Q: What does r2SCAN+U give for BaCrP2O7 (P-1)?
A: The conduction-band effective mass is 35.00 m₀.